With r²SCAN, we obtain for Y₆Sc₂Mg (P4₂/mnm) an electrons outside the atoms per formula unit of 0.04.
With HSE06, we obtain for a neutral vacancy on the cobalt sublattice in NbIrCo₄ (F4̄3m) (24-atom simulation cell) a largest spin moment on one atom of 2.218 μB.
Calculations on CaPd₂Bi (Fm3̄m) with r²SCAN yield an interband ε2 (3 eV) of 8.4 and an interband ε2 (5 eV) of 7.8.
Calculations on Sc2Zn (I4/mmm) with GGA-PBEsol yield a formation energy of -0.22 eV/atom.
With HSE06, we obtain for Pb₃Sb₂O₈ (C2/m) (-3% biaxial strain parallel to (001)) a calculated smallest direct gap of 3.427 eV.
With r²SCAN, we obtain for Sc3ZnAl3Ge2 (P-62m) an electrons per atom (filled shells, Ge 4s) of 1.3, a band centre from the Fermi level (filled shells, Ge 4s) of -9.32 eV, an electrons per atom (filled shells, Ge 4p) of 3.2 and a band centre from the Fermi level (filled shells, Ge 4p) of -3.34 eV.
Calculations on Li5TlO4 (P42/nmc) with DD-r²SCANH with spin-orbit coupling yield an excess of the least direct gap over the band gap by DD-r2SCANH of 0.00 eV.
With r²SCAN, we obtain for Ti₂MoIr (P4/mmm) a nearest neighbours (Ti–Ir) of 2.70 Å and a nearest neighbours (Ti–Mo) of 2.70 Å.